DFT results

[Meep, on r2SCAN+U with the gap of HSE06] K3Ni2F7 [I4/mmm]: wire-grid extinction ratio at 365 nm = 0.0 dB, wire-grid transmittance at 365 nm = 97 %
[Meep, on r2SCAN with the gap of HSE06] Sc5Zr4TiCo5Ni5As10 [R3m, No. 160] (remark: a lower bound): wire-grid extinction ratio at 365 nm = 67.6 dB